r2SCAN shifted to the HSE06 gap run on GeNa2O6Rh2 [#12] finished: refractive index extrapolated to infinite wavelength = 2.09, high-frequency dielectric constant = 4.36, n(589 nm) = 2.15, birefringence in the long-wavelength limit = 0.289, Δn at 589 nm = 0.326, Abbe number = 23
r2SCAN shifted to the HSE06 gap run on F2In [#15] finished: refractive index extrapolated to infinite wavelength = 1.81, high-frequency dielectric constant = 3.28, n(589 nm) = 1.90, birefringence in the long-wavelength limit = 0.047, Δn at 589 nm = 0.061, direct optical absorption onset E_onset at 1 μm⁻¹ = 2.96 eV
r2SCAN+rVV10 shifted to the HSE06 gap run on Br9Mg2Rb3Sn [#164] finished: refractive index extrapolated to infinite wavelength = 1.90, high-frequency dielectric constant = 3.60, n(589 nm) = 1.97, birefringence in the long-wavelength limit = 0.008, Δn at 589 nm = 0.005, Abbe number = 16
r2SCAN+rVV10 shifted to the HSE06 gap run on silicon phosphide [#12] finished: refractive index extrapolated to infinite wavelength = 3.00, high-frequency dielectric constant = 9.01, n(589 nm) = 3.31, birefringence in the long-wavelength limit = 0.214, Δn at 589 nm = 0.242, direct optical absorption onset E_onset at 1 μm⁻¹ = 2.31 eV
r2SCAN+rVV10 shifted to the HSE06 gap run on KCdPS4 [P21/m] finished: refractive index extrapolated to infinite wavelength = 2.20, high-frequency dielectric constant = 4.82, n(589 nm) = 2.28, birefringence in the long-wavelength limit = 0.106, Δn at 589 nm = 0.131, Abbe number = 18
r2SCAN+rVV10 shifted to the HSE06 gap run on CsGd2CuTeS3 [Cmcm] finished: refractive index extrapolated to infinite wavelength = 2.48, high-frequency dielectric constant = 6.14, n(589 nm) = 2.68, birefringence in the long-wavelength limit = 0.127, Δn at 589 nm = 0.200, direct optical absorption onset E_onset at 1 μm⁻¹ = 2.75 eV
r2SCAN+rVV10 shifted to the HSE06 gap run on ordered SbOBr0.5Cl0.5 [#99] finished: refractive index extrapolated to infinite wavelength = 2.51, high-frequency dielectric constant = 6.32, n(589 nm) = 2.65, birefringence in the long-wavelength limit = 0.274, Δn at 589 nm = 0.320, direct optical absorption onset E_onset at 1 μm⁻¹ = 3.62 eV
r2SCAN shifted to the HSE06 gap run on KS5SiTa [#2] finished: refractive index extrapolated to infinite wavelength = 2.57, high-frequency dielectric constant = 6.59, n(589 nm) = 2.50, birefringence in the long-wavelength limit = 0.643, Δn at 589 nm = 0.325, direct optical absorption onset E_onset at 1 μm⁻¹ = 1.62 eV
r2SCAN+U shifted to the HSE06 gap run on RbMo(SO4)2 [P-3] finished: refractive index extrapolated to infinite wavelength = 1.68, high-frequency dielectric constant = 2.81, n(589 nm) = 1.70, birefringence in the long-wavelength limit = 0.011, Δn at 589 nm = 0.012, Abbe number = 47
r2SCAN shifted to the HSE06 gap run on AgNp3O12Rb2 [#166] finished: refractive index extrapolated to infinite wavelength = 2.17, high-frequency dielectric constant = 4.70, n(589 nm) = 2.33, birefringence in the long-wavelength limit = 0.066, Δn at 589 nm = 0.152, direct optical absorption onset E_onset at 1 μm⁻¹ = 2.69 eV
r2SCAN shifted to the HSE06 gap run on CsTl2Sc3F12 [R-3m] finished: refractive index extrapolated to infinite wavelength = 1.56, high-frequency dielectric constant = 2.44, n(589 nm) = 1.58, birefringence in the long-wavelength limit = 0.037, Δn at 589 nm = 0.038, Abbe number = 46
r2SCAN shifted to the HSE06 gap run on Ag3InO8P2 [#12] finished: refractive index extrapolated to infinite wavelength = 1.84, high-frequency dielectric constant = 3.40, n(589 nm) = 1.87, birefringence in the long-wavelength limit = 0.016, Δn at 589 nm = 0.017, Abbe number = 40
r2SCAN+rVV10 shifted to the HSE06 gap run on NpRb2Se6Y2 [#12] finished: refractive index extrapolated to infinite wavelength = 2.21, high-frequency dielectric constant = 4.90, n(589 nm) = 2.35, birefringence in the long-wavelength limit = 0.174, Δn at 589 nm = 0.244, direct optical absorption onset E_onset at 1 μm⁻¹ = 2.76 eV
r2SCAN+rVV10 shifted to the HSE06 gap run on CsBiZn2Br8 [R-3] finished: refractive index extrapolated to infinite wavelength = 2.03, high-frequency dielectric constant = 4.12, n(589 nm) = 2.11, birefringence in the long-wavelength limit = 0.010, Δn at 589 nm = 0.014, Abbe number = 16
r2SCAN shifted to the HSE06 gap run on AtEuHO [#62] finished: refractive index extrapolated to infinite wavelength = 2.03, high-frequency dielectric constant = 4.10, n(589 nm) = 2.13, birefringence in the long-wavelength limit = 0.045, Δn at 589 nm = 0.057, direct optical absorption onset E_onset at 1 μm⁻¹ = 2.76 eV
r2SCAN+rVV10 shifted to the HSE06 gap run on Cl4O2Tl2U [#12] finished: refractive index extrapolated to infinite wavelength = 1.97, high-frequency dielectric constant = 3.90, n(589 nm) = 2.03, birefringence in the long-wavelength limit = 0.041, Δn at 589 nm = 0.064, Abbe number = 24
r2SCAN+U+rVV10 shifted to the HSE06 gap run on F11OV3 [#1] finished: refractive index extrapolated to infinite wavelength = 1.76, high-frequency dielectric constant = 3.10, n(589 nm) = 1.80, birefringence in the long-wavelength limit = 0.138, Δn at 589 nm = 0.142, Abbe number = 25
r2SCAN+rVV10 shifted to the HSE06 gap run on ordered Cs0.5K0.5SnSb [#156] finished: refractive index extrapolated to infinite wavelength = 3.23, high-frequency dielectric constant = 10.4, n(589 nm) = 4.03, birefringence in the long-wavelength limit = 0.391, Δn at 589 nm = 1.191, direct optical absorption onset E_onset at 1 μm⁻¹ = 1.00 eV
r2SCAN+U shifted to the HSE06 gap run on Ca3Fe2O6 [#139] finished: refractive index extrapolated to infinite wavelength = 2.04, high-frequency dielectric constant = 4.16, n(589 nm) = 2.12, birefringence in the long-wavelength limit = 0.081, Δn at 589 nm = 0.109, Abbe number = 18; vs lab value: Ca3Fe2O6 (monoclinic): size of the birefringence 0.017 (at 589 nm, approximate)
r2SCAN shifted to the HSE06 gap run on SrMoO4 [P21/c] finished: refractive index extrapolated to infinite wavelength = 1.92, high-frequency dielectric constant = 3.69, n(589 nm) = 1.96, birefringence in the long-wavelength limit = 0.080, Δn at 589 nm = 0.087, Abbe number = 34; vs lab value: SrMoO4 (I41/a): refractive index 1.91 (at 589 nm)
r2SCAN shifted to the HSE06 gap run on barium metaniobate [#20] finished: refractive index extrapolated to infinite wavelength = 2.16, high-frequency dielectric constant = 4.67, n(589 nm) = 2.22, birefringence in the long-wavelength limit = 0.079, Δn at 589 nm = 0.090, Abbe number = 25
r2SCAN+rVV10 shifted to the HSE06 gap run on CsRbGeSe2S [C2/m] finished: refractive index extrapolated to infinite wavelength = 2.02, high-frequency dielectric constant = 4.07, n(589 nm) = 2.10, birefringence in the long-wavelength limit = 0.169, Δn at 589 nm = 0.208, Abbe number = 16
r2SCAN+rVV10 shifted to the HSE06 gap run on F2OSn2 [#12] finished: refractive index extrapolated to infinite wavelength = 2.13, high-frequency dielectric constant = 4.55, n(589 nm) = 2.26, birefringence in the long-wavelength limit = 0.034, Δn at 589 nm = 0.043, Abbe number = 11
r2SCAN+U+rVV10 shifted to the HSE06 gap run on VMoO5 [P1] finished: refractive index extrapolated to infinite wavelength = 2.38, high-frequency dielectric constant = 5.68, n(589 nm) = 2.73, birefringence in the long-wavelength limit = 0.341, Δn at 589 nm = 0.820, direct optical absorption onset E_onset at 1 μm⁻¹ = 2.17 eV